DFT results

Au substituting for Mn in thortveitite-type Mn₂P₂O₇ (1 in 8) was studied in r2SCAN+rVV10 (remark: not the ground state; doubtful: the moment doesn't fit the electron count, so bands are partly filled on this k-mesh), where its net spin moment of the cell equals 35.66 μB and its largest spin moment on one atom equals 4.403 μB.
I4/mmm Sr2ZnN2(001) on F-43m GaP(100) was studied in r2SCAN+rVV10, where its work of separation equals 1.56 J/m², its shortest distance across equals 1.91 Å and its interface dipole equals -3.02 eV.
Ca₃Zn₆Sn₅ intermetallic (Pmmn) was studied in r2SCAN, where its nearest neighbours (Zn–Zn) equals 2.58 Å, its nearest neighbours (Zn–Sn) equals 2.64 Å, its nearest neighbours (Ca–Sn) equals 3.24 Å and its nearest neighbours (Ca–Zn) equals 3.31 Å.
melt-quenched amorphous lanthanum titanium tantalum oxide (Ti/(La+Ti+Ta) = 0.32, Ta/(La+Ti+Ta) = 0.28) was studied in r2SCAN+rVV10 (remark: a learned potential made the glass), where its electronic dielectric constant equals 4.39 and its static dielectric constant equals 23.1.
ScNiIr intermetallic (Imma) was studied in r2SCAN, where its computed band gap equals 0.00 eV.
C₁₂H₁₇NS (P2₁) was studied in r2SCAN+rVV10, where its distance to the next valence band equals 0.00 eV.
A S vacancy defect in Cu₂GaBS₄ (I4̄) was studied in r2SCAN with HSE06 band edges (remark: further charges may be stable), where its zero phonon line (hole capture at charge -1) equals 1.84 eV, its relaxation energy (hole capture at charge -1) equals 0.44 eV, its mean phonon energy (hole capture at charge -1) equals 27 meV, its classical barrier to nonradiative capture (hole capture at charge -1) equals 1.13 eV, its emission peak if radiative (hole capture at charge -1) equals 1.40 eV and its emission width at 300 K (hole capture at charge -1) equals 0.37 eV.
Within r2SCAN, Na₂PtS₂ (sodium platinum sulfide) (Cmc2₁) is found to have an elastic constant (C11) of 154 GPa, an elastic constant (C12) of 27.3 GPa, an elastic constant (C13) of 25.5 GPa, an elastic constant (C22) of 57.4 GPa, an elastic constant (C23) of 32.9 GPa and an elastic constant (C33) of 54.4 GPa.
Within r2SCAN, SrRuS₃ (strontium ruthenium sulfide) (Pnma) is found to have a density of states within about 0.4 eV of the Fermi level of 0.537 states/eV per atom, a spin polarisation near the Fermi level of -46.48 % and a largest spin moment on one atom of 1.176 μB.
Within r2SCAN, LaMgAuSi2 (I-4m2) is found to have a reflectance (450 nm) of 49 %, a reflectance (550 nm) of 49 %, a reflectance (633 nm) of 47 % and a reflectance (650 nm) of 47 %.
Within r2SCAN, TaMn₂Fe₆ intermetallic (Imm2) is found to have a formation energy of -0.02 eV per atom.
Within HSE06, La₆Sb₄O₁₂Se₃ (Fd3̄m) is found to have a computed band gap of 1.76 eV.